DFT results

monoclinic NpLaK2S4 (P2/m); r2SCAN+rVV10; conduction-band effective mass: 0.77 m0
tetragonal Tl2MgSiTe4 (I-42m); GLLB-SC; conduction-band effective mass: 0.44 m0